{"compound": "MgRuGa", "space_group": "Pmmm", "system": "+0.8% biaxial strain in the (100) plane", "method": "r2SCAN", "remark": "without LO-TO splitting", "highest zone-center phonon frequency [cm⁻¹]": 310}
{"compound": "CsPbC₂O₆", "space_group": "C2/c", "method": "r2SCAN", "states at Fermi level with spin-orbit coupling [per eV per atom]": 0.24}